Calculated properties

At the HSE06 level, Ag2Cd2P3S9 (space group R32, No. 155) shows a unit cell volume (hexagonal axes, 96 atoms) of 2474 Å³ and a volume per atom of 25.77 Å³.
According to r²SCAN, TiVRu2N2 (space group Imm2) has a unit cell volume (12 atoms) of 134.7 Å³.
According to r²SCAN+U, MgV2O2F6 (space group C2) has a conventional cell volume of 278.7 Å³, a number of atoms in the cell of 22 and a volume per atom of 12.67 Å³.
At the r²SCAN level, Al8NiSc2 (space group P4/mmm, No. 123) shows a cell volume V (Z = 1) of 180.7 Å³.
According to r²SCAN, Nb5V4W (space group P4/mmm, No. 123) has a volume of the unit cell of 159.8 Å³ and a number of formula units Z of 1.
According to HSE06, CSi4Sn (space group Imm2, No. 44) has a unit cell volume (Z = 2) of 221.0 Å³.
According to GGA-PBEsol, CN3Ta4 (space group P2/m, No. 10) has a volume of the conventional unit cell of 84.27 Å³ and a number of formula units Z of 1.
At the r²SCAN level, InOSr3 (space group Pm-3m, No. 221) shows a conventional cell volume (5 atoms) of 140.8 Å³.